First-principles data

K2InScS4 in P-3m1 was studied in GGA-PBEsol, where its unit cell volume equals 183.0 Å³ and its number of atoms in the cell equals 8.
Within r²SCAN, Re5Tc2CN2 in P-6m2 is found to have a unit-cell volume (10 atoms) of 116.9 Å³.
Within r²SCAN, LiAl(CO3)2 in R-3 is found to have a unit cell volume (hexagonal axes) of 260.1 Å³ and a number of atoms in the cell of 30.
Within HISS, Nb3W6Ta2Mo intermetallic in Immm is found to have a volume of the unit cell of 393.4 Å³ and a number of atoms in the cell of 24.
Y2Pd7Al12 intermetallic in P-6 was studied in r²SCAN, where its unit cell volume (Z = 1) equals 349.0 Å³.
potassium calcium lead bromide (K2CaPbBr6) in Fm-3m was studied in GGA-PBEsol, where its cell volume V (Z = 4) equals 1515 Å³ and its volume per atom equals 37.87 Å³.
Within PET-MAD-S 1.6+D3(BJ) (machine-learned potential), WMoS2Se2 in P3m1 is found to have a unit cell volume of 115.2 Å³ and a number of formula units Z of 1.
Within r²SCAN+D3(BJ), BiTeF in P3m1 is found to have a unit cell volume of 74.55 Å³ and a number of atoms in the cell of 3.